DFT results

At the GGA-PBE level, B1 yttrium(III) nitride shows a unit cell volume of 118.0 Å³ and a number of formula units Z of 4. According to PET-MAD-S 1.6 (machine-learned potential), CuZrH6 (R-3m) has a cell volume V (hexagonal axes) of 150.5 Å³, a number of atoms in the cell of 24 and a volume per atom of 6.269 Å³. According to r²SCAN, Mg2Ge2AsP3 (C2) has a unit-cell volume (16 atoms) of 361.8 Å³. According to MACE-MPA-0 (machine-learned potential), wolframite indium orthoniobate has a conventional cell volume of 151.7 Å³ and a number of atoms in the cell of 12. According to r²SCAN+rVV10, thortveitite (scandium pyrosilicate) has a unit cell volume of 251.5 Å³ and a number of formula units Z of 2. At the r²SCAN level, TaCu3Po4 (P-42m) shows a volume of the unit cell of 230.8 Å³ and a number of atoms in the cell of 8. At the PET-OMAD-S (machine-learned potential) level, monoclinic tungstic oxide (P2$_{1}$/c, #14) shows a conventional cell volume (Z = 8) of 438.1 Å³ and a volume per atom of 13.69 Å³. At the DFT-LDA level, Na4AsBr (I4/mmm) shows a volume of the unit cell of 318.6 Å³ and a number of formula units Z of 2. At the HSE level, monoclinic Ag-Tl compound Ag$_{5}$Tl$_{3}$ (C2/m, #12) (remark: doubtful: the cells may differ in a second way, such as a distortion that only some of them made, so their differences needn't come from the stated change) shows a volume of the unit cell of 342.0 Å³ and a number of formula units Z of 2. At the PBE+D3(BJ) level, hexagonal VSSe (P$\bar{6}$m2, #187) shows a volume of the unit cell of 106.5 Å³ and a number of atoms in the cell of 6. According to r²SCAN, Mg2CuGaSe4 (Fmm2) has a volume of the unit cell (Z = 4) of 767.4 Å³. At the r²SCAN level, monoclinic indium scandium aluminum selenide (InScAl$_{2}$Se$_{6}$) (Cm, #8) shows a unit cell volume (Z = 2) of 486.0 Å³. According to GGA-PBEsol, trigonal Hf-Zr-Co compound HfZr$_{2}$Co$_{3}$ (P$\bar{3}$m1, #164) (remark: doubtful) has a cell volume V (12 atoms) of 184.3 Å³ and a volume per atom of 15.36 Å³. At the PET-OMAD-S (machine-learned potential) level, triclinic Ba$_{4}$In$_{2}$Te$_{5}$Se$_{3}$ (P1, #1) shows a volume of the conventional unit cell of 479.8 Å³ and a number of formula units Z of 1. According to GGA-PBE, AuCu3-type ScPd$_{3}$ has a volume of the unit cell of 64.53 Å³ and a number of formula units Z of 1. According to SevenNet-l3i5 (machine-learned potential), rhombohedral W-Ru-Ni-Al compound WRu$_{4}$NiAl$_{2}$ (R$\bar{3}$m, #166) has a cell volume (hexagonal axes) of 328.9 Å³ and a number of formula units Z of 3. At the AM05 level, cubic barium strontium silver arsenide (BaSrAgAs) (F$\bar{4}$3m, #216) shows a volume of the conventional unit cell of 473.4 Å³ and a number of atoms in the cell of 16. According to GGA-PBEsol, rock-salt germanium(II) selenide has a unit cell volume (Z = 4) of 172.1 Å³. At the SevenNet-0 (machine-learned potential) level, AgIn2 (R3m) shows a unit cell volume (hexagonal axes) of 212.3 Å³ and a number of atoms in the cell of 9. According to LAK, claudetite (diarsenic trioxide) (P2$_{1}$/c, #14) has a unit-cell volume of 330.2 Å³ and a number of atoms in the cell of 20. At the r²SCAN level, orthorhombic Ag-Au-Zn compound AgAu$_{2}$Zn (Imm2, #44) shows a unit-cell volume (8 atoms) of 132.9 Å³ and a volume per atom of 16.61 Å³. According to GGA-PBEsol, ZrTiNb2Mn8 (P3m1) has a unit cell volume of 154.1 Å³ and a number of formula units Z of 1. According to r²SCAN+U, orthorhombic yttrium nickel oxide (Y$_{2}$Ni$_{2}$O$_{5}$) (Pna2$_{1}$, #33) has a unit cell volume (Z = 4) of 467.6 Å³ and a volume per atom of 12.99 Å³. At the Stillinger-Weber (force field) level, trigonal Cd$_{3}$Zn$_{5}$S$_{6}$Te$_{2}$ (P3m1, #156) shows a unit-cell volume (16 atoms) of 380.9 Å³.